Zr₇N₈ [#2] | OFR2 | volume of the conventional unit cell (Z = 1) 188.1 Å³
Sb₂Te₃ (antimony tritelluride) [#166] | PET-OMat-S+D3(BJ) (machine-learned potential) | unit cell volume (hexagonal axes) 479.0 Å³ | number of formula units Z 3